1. Ca<sub>2</sub>SiO<sub>3</sub>Cl<sub>2</sub> in I4/m: r2SCAN meta-GGA E above hull 0.0 meV per atom, cohesive energy per atom 5.57 eV atom⁻¹, D<sub>calc</sub> 2.82 g/cm^3
2. eulytite (bismuth orthosilicate): r2SCAN meta-GGA E above hull 0.0 meV per atom, cohesive energy per atom 5.19 eV atom⁻¹, D<sub>calc</sub> 6.74 g/cm^3, formation energy with SOC -2.073 eV atom⁻¹; vs measured: density 6.6 g/cm³ (eulytite, 298 K)
3. Ba<sub>2</sub>Te<sub>3</sub>O<sub>10</sub> in C2/m: r2SCAN meta-GGA E above hull 102 meV per atom, cohesive energy per atom 4.30 eV atom⁻¹, D<sub>calc</sub> 6.05 g/cm^3, formation energy with SOC -1.672 eV atom⁻¹
4. LiRhF<sub>5</sub> in C2/c: r2SCAN meta-GGA E above hull 18 meV per atom, cohesive energy per atom 3.76 eV atom⁻¹, D<sub>calc</sub> 3.89 g/cm^3
5. Ni<sub>15</sub>Ti<sub>4</sub>O<sub>24</sub> in P-3m1: r2SCAN+U E above hull 0.0 meV per atom, D<sub>calc</sub> 5.57 g/cm^3
6. LiTb<sub>2</sub>CuO<sub>2</sub>Se<sub>2</sub> in P-4m2: r2SCAN meta-GGA (remark: 4f levels left out) E above hull 4 meV per atom, D<sub>calc</sub> 7.23 g/cm^3
7. BaPdH2Cl8 in P-1: r2SCAN+rVV10 E above hull 23 meV per atom, cohesive energy per atom 3.03 eV atom⁻¹, D<sub>calc</sub> 3.35 g/cm^3
8. RbCrUO<sub>6</sub>(OH)·H<sub>2</sub>O in P2<sub>1</sub>/c: r2SCAN meta-GGA E above hull 0.0 meV per atom, cohesive energy per atom 4.90 eV atom⁻¹, D<sub>calc</sub> 4.14 g/cm^3, formation energy with SOC -2.087 eV atom⁻¹
9. cubic antiperovskite Mg<sub>3</sub>AsN: r2SCAN meta-GGA E above hull 0.0 meV per atom, cohesive energy per atom 3.45 eV atom⁻¹, D<sub>calc</sub> 3.62 g/cm^3
10. PaNbO<sub>5</sub> in P222<sub>1</sub>: r2SCAN meta-GGA E above hull 0.0 meV per atom, cohesive energy per atom 7.24 eV atom⁻¹, D<sub>calc</sub> 6.65 g/cm^3, formation energy with SOC -3.398 eV atom⁻¹
11. SrSnO3 in P4/mbm: r2SCAN meta-GGA E above hull 13 meV per atom, cohesive energy per atom 5.18 eV atom⁻¹, D<sub>calc</sub> 6.36 g/cm^3, formation energy with SOC -2.464 eV atom⁻¹; vs measured: SrSnO3 (orthorhombic, Pnma): density 6.56 g/cm³ (powder, X-ray density)
12. Ca<sub>2</sub>Sn<sub>2</sub>Se<sub>5</sub> in Cmc2<sub>1</sub>: r2SCAN+rVV10 E above hull 96 meV per atom, cohesive energy per atom 3.96 eV atom⁻¹, D<sub>calc</sub> 4.85 g/cm^3, formation energy with SOC -1.193 eV atom⁻¹
13. RaPa<sub>2</sub>S<sub>6</sub> in P-31m: r2SCAN+rVV10 E above hull 0.0 meV per atom, cohesive energy per atom 5.69 eV atom⁻¹, D<sub>calc</sub> 5.25 g/cm^3, formation energy with SOC -1.947 eV atom⁻¹
14. Zn<sub>3</sub>MnSe<sub>4</sub> in P-43m: r2SCAN meta-GGA E above hull 123 meV per atom, cohesive energy per atom 2.97 eV atom⁻¹, D<sub>calc</sub> 4.99 g/cm^3
15. C<sub>36</sub>H<sub>26</sub>N<sub>8</sub> in P-1: r2SCAN+rVV10 E above hull 199 meV per atom, cohesive energy per atom 5.36 eV atom⁻¹, D<sub>calc</sub> 1.44 g/cm^3
16. CsNa2SbS4 in I-42m: r2SCAN+rVV10 E above hull 3 meV per atom, cohesive energy per atom 3.27 eV atom⁻¹, D<sub>calc</sub> 3.04 g/cm^3, formation energy with SOC -1.002 eV atom⁻¹
17. Rb<sub>2</sub>PuBr<sub>4</sub>F<sub>2</sub> in P-1: r2SCAN+U E above hull 59 meV per atom, D<sub>calc</sub> 4.52 g/cm^3
18. Cs<sub>2</sub>SrMnCl<sub>6</sub> in Fm-3m: r2SCAN+U+rVV10 E above hull 13 meV per atom, D<sub>calc</sub> 3.39 g/cm^3
19. RbTmSiSe<sub>4</sub> in P2<sub>1</sub>/m: r2SCAN+rVV10 (remark: 4f levels left out) E above hull 0.0 meV per atom, D<sub>calc</sub> 5.09 g/cm^3
20. La<sub>2</sub>OSeF<sub>2</sub> in P6<sub>3</sub>/m: r2SCAN meta-GGA E above hull 0.0 meV per atom, cohesive energy per atom 6.28 eV atom⁻¹, D<sub>calc</sub> 5.97 g/cm^3
21. MnAs<sub>2</sub>Te<sub>4</sub> in C2/m: r2SCAN+rVV10 E above hull 41 meV per atom, cohesive energy per atom 2.94 eV atom⁻¹, D<sub>calc</sub> 5.98 g/cm^3, formation energy with SOC -0.133 eV atom⁻¹
22. RbLuAs2S7 in C2: r2SCAN+rVV10 E above hull 53 meV per atom, cohesive energy per atom 3.82 eV atom⁻¹, D<sub>calc</sub> 3.54 g/cm^3
23. SrSeO4 in Cmcm: r2SCAN meta-GGA E above hull 15 meV per atom, cohesive energy per atom 4.46 eV atom⁻¹, D<sub>calc</sub> 4.03 g/cm^3; vs measured: SrSeO4 (orthorhombic): density 4.23 g/cm³
24. Rb<sub>5</sub>ErHfMo<sub>6</sub>O<sub>24</sub> in R-3c: r2SCAN meta-GGA (remark: 4f levels left out) E above hull 0.0 meV per atom, D<sub>calc</sub> 4.43 g/cm^3